{"formula": "CdSrK2Sb2", "sg": "P-4m2", "xc": "DFT-PBEsol", "formation energy [eV per atom]": -0.6}